Calculated properties

crystal; space group; method; result
SrCrSn(PO4)3; R-3, no. 148; r2SCAN+U; "modulus of rigidity (G) 55.5 GPa; tensile modulus 127 GPa; Poisson ratio 0.15; density ρ 3.91 g cm⁻³; K 51.5 GPa; A_U 0.94"
Ba2SrCa7Cd2; I4mm; DFT-HSE06; E_form -0.09 eV atom⁻¹